SevenNet-l3i5 (machine-learned potential) gives monoclinic nickel diphosphide a conventional cell volume (Z = 4) of 177.7 Å³ and a volume per atom of 14.81 Å³.
MS-PBEl gives ordered In₀.₇₅Al₀.₂₅N (space group R3m, no. 160) a conventional cell volume (hexagonal axes, 24 atoms) of 349.1 Å³ and a volume per atom of 14.54 Å³.